Calculations on Y6Sb2PTe3 (C2/m, no. 12) with r2SCAN+rVV10 yield a C11 of 143 GPa, a C12 of 23.4 GPa, a C13 of 29.3 GPa, a C22 of 124 GPa, a C23 of 60.7 GPa and a C33 of 116 GPa.